Sr2NbO3N in Cmcm by r2SCAN => cell volume V 414.4 Å³, number of formula units Z 4, volume per atom 14.80 Å³
RaPtBr6 in R-3m by mBEEF => cell volume V (hexagonal axes, Z = 3) 824.3 Å³